Formula	Space group	Functional	Remark	Energy of mixing from NaI and NaH in the Fm-3m structure [meV/atom]
Na4H3I	Pm-3m	MS2	doubtful: the cell and its end members may not have kept one structure	228.5